Compound, Symmetry, Case, Functional, Remark, Result
Zr4Co3Zn, Pmm2, -, r²SCAN, -, average Zr Bader charge 1.33 e; average Co Bader charge -1.40 e; average Zn Bader charge -1.11 e
La2Cu3, Cmcm, -, r²SCAN, "metallic, and in good metals electrons carry most of the heat", ratio of bulk modulus to shear modulus 4.14; longitudinal elastic wave velocity (vl) 3.29 km s⁻¹; transverse speed of sound 1.40 km s⁻¹; average speed of sound 1.59 km s⁻¹; TD 167 K; minimum lattice contribution to the thermal conductivity 0.43 W/(m K)
Cu2BeSnS4, I-42m, "V_Sn center, growth conditions giving the lowest defect formation energy", r²SCAN with HSE06 band edges, further charges may be stable, formation energy E_f of the defect with charge +2 for a Fermi level at the top of the valence band 3.17 eV; formation energy E_f of the defect with charge +1 for a Fermi level at the top of the valence band 3.11 eV; formation energy E_f of the defect with charge -1 for a Fermi level at the top of the valence band 4.33 eV; formation energy E_f of the defect with charge -2 for a Fermi level at the top of the valence band 4.70 eV; formation energy E_f of the defect with charge -3 for a Fermi level at the top of the valence band 6.18 eV
film of orthorhombic CaNb2O4(010) on tetragonal MnF2(101), -, -, r²SCAN+rVV10, -, ideal work of separation 0.76 J/m^2; minimum interfacial distance 2.36 Å; interface dipole Δ -0.46 eV
MgHgSe2, I-42d, "+2% uniaxial strain along [001], other dimensions held", HSE06, -, "theoretical Eg (direct) 1.591 eV; E(ε) − E(0) 2.191 meV/atom; σ (uniaxial, tension positive) 1.252 GPa"
TlBa2SbO6, Fm-3m, holes, r²SCAN + spin-orbit coupling, "The undoped crystal's own electrons and holes change the coefficient by 10 μV/K or more up to 10¹⁹ per cm³ at 300 K, up to 10²⁰ at 600 K and up to 10²¹ at 900 K, and the second set's often at heavier doping and lower temperature too. Those values, of which some even have their sign reversed, hang on the gap, and on giving electrons and holes the same relaxation time. r2SCAN usually makes a gap too narrow. HSE06 gives these bands a gap of 1.10 eV", "Seebeck coefficient (1e+18 cm⁻³ doping, 600 K) -132 uV/K; Seebeck coefficient (1e+19 cm⁻³ doping, 600 K) -71 uV/K; Seebeck coefficient (1e+20 cm⁻³ doping, 600 K) 363 uV/K; Seebeck coefficient (1e+21 cm⁻³ doping, 600 K) 241 uV/K"
half-Heusler YPdSb, F-43m, electrons, HSE06 + spin-orbit coupling, -, "Seebeck coefficient (1e+18 cm⁻³ doping, 900 K) 18 uV/K; Seebeck coefficient (1e+19 cm⁻³ doping, 900 K) -95 uV/K; Seebeck coefficient (1e+20 cm⁻³ doping, 900 K) -287 uV/K; Seebeck coefficient (1e+21 cm⁻³ doping, 900 K) -124 uV/K"
pentatungsten trisilicide, C2/c, "Bi_W center (15-fold site), 1/20 substitution", PET-OMAD-S (machine-learned potential), -, energy of substitution 4.45 eV
C5FeS5, C2/c, -, LDA, -, electron effective mass m* 3.73 m_0
CoMn3Ni4, P4/mmm, uniaxial strain ∥ [110]: +0.8%, GGA-PBEsol, not the ground state, lowest ω_opt(Γ) (< 0 if imaginary) 93.78 cm^-1
Ba2NpSe2S2, I4/mmm, -, r²SCAN+rVV10, -, ΔE to next VB (same spin) 0.00 eV
thiospinel MnSc2S4, -, -, r²SCAN shifted to the HSE06 gap, -, α_direct at λ = 589 nm 0.00 per μm; theoretical maximum power conversion efficiency of a 0.5 μm thick solar cell from direct absorption 8.5 %
Y4Fe3B6(110) surface, C2/m, "outermost layer Y, subsurface 2 B and Fe and, on the other side, outermost layer Y, subsurface 2 B and Y", r²SCAN, -, average surface formation energy 1.82 J/m^2; tensile surface stress averaged over both faces and all in-plane directions 1.9 N/m
AgCNH2S2, I-42d, electrons, HSE06 + spin-orbit coupling, -, "Seebeck coefficient (1e+18 cm⁻³ doping, 300 K) -508 uV/K; Seebeck coefficient (1e+19 cm⁻³ doping, 300 K) -312 uV/K; Seebeck coefficient (1e+20 cm⁻³ doping, 300 K) -136 uV/K; Seebeck coefficient (1e+21 cm⁻³ doping, 300 K) -31 uV/K"
TbMoO4Br, P-1, -, r²SCAN, -, ratio of bulk modulus to shear modulus 2.56; longitudinal elastic wave velocity (vl) 4.00 km s⁻¹; transverse speed of sound 2.03 km s⁻¹; average speed of sound 2.27 km s⁻¹; TD 260 K; minimum lattice contribution to the thermal conductivity 0.66 W/(m K)
marcasite-type NiSb2(010) on a TiO2(101) (I41/amd) substrate, -, -, r²SCAN+rVV10 with HSE06 band edges, this method failed a lab check: a barrier's change between two metals on one substrate, electron barrier height 0.53 eV; hole barrier height 3.06 eV
film of hexagonal BeO(11-20) on hexagonal CdSe(10-10), -, -, r²SCAN+rVV10, -, ideal work of separation 0.274 J/m^2; minimum interfacial distance 2.40 Å; interface dipole Δ -0.394 eV
LuPt2Si2, P4/nmm, -, r²SCAN, without LO-TO splitting, highest-frequency Γ mode without LO–TO splitting 412 cm^-1
UTaN2, Pnma, -, r²SCAN, -, U 6d orbital occupancy per atom 2.0; EF-referenced center of mass of the occupied U 6d partial DOS -4.34 eV; U 5f orbital occupancy per atom 2.9; EF-referenced center of mass of the occupied U 5f partial DOS -1.28 eV; Ta 5d orbital occupancy per atom 3.3; EF-referenced center of mass of the occupied Ta 5d partial DOS -3.58 eV
Sr2GeTe4, Ama2, "P_Te center (site 3 of 3), 1/16 substitution", HSE06, -, theoretical widest DOS gap near the Fermi level EF 0.781 eV; theoretical energy of the lowest unoccupied state relative to the highest occupied state 0.000 eV
MgRhVO4, Imma, -, SCAN, -, volumetric mass density 5.32 g/cm³
4H-SiC, P63mc, interstitial As, r²SCAN with HSE06 band edges, further charges may be stable, "⟨ħω⟩ (e⁻ capture, initial q = +2) 60 meV; luminescence band maximum for radiative capture of an electron by the defect with charge +2 1.16 eV"
Cd4S2SeTe, R3m, -, r²SCAN, without LO-TO splitting, highest-frequency Γ mode without LO–TO splitting 287 cm^-1
TiCrB3, Cmcm, -, r²SCAN, -, Cr quadrupolar coupling constant CQ (absolute value) 9.67 MHz; Cr NQR frequency ν_NQR (highest line) 4.99 MHz
TiTa2AgZnSn2Ge, P4bm, -, r²SCAN, -, ΔEf -0.05 eV/atom
Ba3CeScS6, R-3c, -, r²SCAN+rVV10, -, average Ba Bader charge 1.49 e; average Ce Bader charge 1.83 e; average Sc Bader charge 1.85 e; average S Bader charge -1.36 e
SnIn2Se4, R-3m, ordered R-3m structure with 20% unlike-atom pairs, rev-vdW-DF2, -, ΔEf -0.47 eV/atom
Mg2PbSiAs4, I-4, -, BEEF-vdW, -, lowest ω_opt(Γ) (< 0 if imaginary) 57.15 cm^-1
CaPt2Al3, C2/m, -, r²SCAN, -, ρλ along the worst axis 36.5 ×10⁻¹⁶ Ω m²
SrCuAu4Zn2, R-3m, -, r²SCAN, -, shortest Cu–Au distance 2.59 Å; shortest Au–Zn distance 2.63 Å; shortest Sr–Au distance 3.23 Å
dititanium carbide, P-3m1, -, MS-B86bl, -, theoretical electronic band gap 0.00 eV
C7H6N2S2, P21/c, -, r²SCAN+rVV10, -, electron effective mass m* 2.80 m_0